First-principles data

At the DFT (r2SCAN) level, VCoNi2 (I-4m2) shows an absorptive part ε2 of the interband dielectric function averaged from 800 to 2500 nm of 41.
According to DFT (r2SCAN), ScTiCoRh (P4mm, no. 99) has an absorptive part ε2 of the interband dielectric function averaged from 800 to 2500 nm of 32.
At the DFT (r2SCAN) level, Nd₂Zn₅Pb (Cmcm, no. 63) shows an absorptive part ε2 of the interband dielectric function averaged from 800 to 2500 nm of 38.
At the DFT (r2SCAN) level, Zr2Cu2Ag (P4/mbm) shows an absorptive part ε2 of the interband dielectric function averaged from 800 to 2500 nm of 28.
According to DFT (r2SCAN), Ta₃ZnC₂ (P6₃/mmc, no. 194) has an absorptive part ε2 of the interband dielectric function averaged from 800 to 2500 nm of 33.
According to DFT (r2SCAN), BaAuAl₆ (P4/mmm, no. 123) has an absorptive part ε2 of the interband dielectric function averaged from 800 to 2500 nm of 31.
According to DFT (r2SCAN), Zr₃Pd₃In₂Al (Amm2, no. 38) has an absorptive part ε2 of the interband dielectric function averaged from 800 to 2500 nm of 30.
According to DFT (r2SCAN), BaAu₃Si₂ (C2/m, no. 12) has an absorptive part ε2 of the interband dielectric function averaged from 800 to 2500 nm of 19.
According to r2SCAN+rVV10, BaPdAs (I4₁md, no. 109) has an absorptive part ε2 of the interband dielectric function averaged from 800 to 2500 nm of 16.
At the DFT (r2SCAN) level, Cu₂HfGa (P6₃/mmc, no. 194) shows an absorptive part ε2 of the interband dielectric function averaged from 800 to 2500 nm of 18.
At the DFT (r2SCAN) level, TbRuB₂ (Pnma, no. 62) shows an absorptive part ε2 of the interband dielectric function averaged from 800 to 2500 nm of 23.
According to r2SCAN+rVV10, LiSbPo₂ (C2/c, no. 15) has an absorptive part ε2 of the interband dielectric function averaged from 800 to 2500 nm of 33.
At the DFT (r2SCAN) level, SrPt₃Ge (I4mm, no. 107) shows an absorptive part ε2 of the interband dielectric function averaged from 800 to 2500 nm of 39.
According to DFT (r2SCAN), HfCu₂Ga₂ (P4/nmm, no. 129) has an absorptive part ε2 of the interband dielectric function averaged from 800 to 2500 nm of 34.
At the DFT (r2SCAN) level, Mo₂NiRh (Pmmn, no. 59) shows an absorptive part ε2 of the interband dielectric function averaged from 800 to 2500 nm of 59.
At the DFT (r2SCAN) level, Hf₂Co₂In (Immm, no. 71) shows an absorptive part ε2 of the interband dielectric function averaged from 800 to 2500 nm of 37.
According to DFT (r2SCAN), Tm2CdGe2 (P4/mbm) has an absorptive part ε2 of the interband dielectric function averaged from 800 to 2500 nm of 20.
At the DFT (r2SCAN) level, FeCoGa₂ (P4/mmm, no. 123) shows an absorptive part ε2 of the interband dielectric function averaged from 800 to 2500 nm of 37.
At the r2SCAN+rVV10 level, La4SbTe3 (I4/mmm) shows an absorptive part ε2 of the interband dielectric function averaged from 800 to 2500 nm of 1.6.
According to r2SCAN+rVV10, HfZr₂Bi₃ (Cmcm, no. 63) has an absorptive part ε2 of the interband dielectric function averaged from 800 to 2500 nm of 27.
According to DFT (r2SCAN), Y₂RhAl₃ (R3̄m, no. 166) has an absorptive part ε2 of the interband dielectric function averaged from 800 to 2500 nm of 44.
According to DFT (r2SCAN), PtSe₂ (platinum diselenide) (Cmcm, no. 63) has an absorptive part ε2 of the interband dielectric function averaged from 800 to 2500 nm of 12.
At the DFT (r2SCAN) level, Y₂Si (P6̄2m, no. 189) shows an absorptive part ε2 of the interband dielectric function averaged from 800 to 2500 nm of 12.
At the DFT (r2SCAN) level, Rh₂Ti₄S₉ (P3̄c1, no. 165) shows an absorptive part ε2 of the interband dielectric function averaged from 800 to 2500 nm of 28.